{"formula": "TiMo", "sg": "Cmmm", "xc": "PBE", "volume of the conventional unit cell [Å³]": 63.89, "number of atoms in the cell": 4}
{"formula": "Sb2Se2S", "sg": "C2/m", "xc": "rVV10", "volume of the conventional unit cell (10 atoms) [Å³]": 271.2}
{"formula": "A-type Pr2O3", "xc": "PBE0", "volume of the conventional unit cell (Z = 1) [Å³]": 79.55}
{"formula": "PtSnBr6", "sg": "R3", "xc": "r2SCAN+rVV10", "volume of the conventional unit cell (hexagonal axes, 24 atoms) [Å³]": 737.8}
{"formula": "In2SrCl2Br2", "sg": "C2/m", "xc": "rVV10", "volume of the conventional unit cell [Å³]": 466.5, "number of formula units Z": 2}
{"formula": "face-centered cubic Ru", "xc": "PBE", "volume of the conventional unit cell (4 atoms) [Å³]": 55.21, "volume per atom [Å³]": 13.80}
{"formula": "HfMoN2", "sg": "P-3m1", "xc": "PBEsol", "volume of the conventional unit cell (Z = 1) [Å³]": 42.82, "volume per atom [Å³]": 10.70}
{"formula": "Ti3W2MoB4", "sg": "Amm2", "xc": "r²SCAN", "volume of the conventional unit cell [Å³]": 226.0, "number of atoms in the cell": 20}
{"formula": "Nb11Ta", "sg": "Cmmm", "xc": "vdW-DF3-opt2", "volume of the conventional unit cell [Å³]": 426.8, "number of atoms in the cell": 24, "volume per atom [Å³]": 17.78}
{"formula": "rock-salt HfN", "xc": "LDA", "volume of the conventional unit cell (Z = 4) [Å³]": 89.22, "volume per atom [Å³]": 11.15}
{"formula": "MgAg2SnS4", "sg": "I-4", "xc": "PET-OMAD-S (machine-learned potential)", "volume of the conventional unit cell [Å³]": 371.4, "number of formula units Z": 2}
{"formula": "TiFeNiAl", "sg": "F-43m", "xc": "r²SCAN", "volume of the conventional unit cell (16 atoms) [Å³]": 200.0}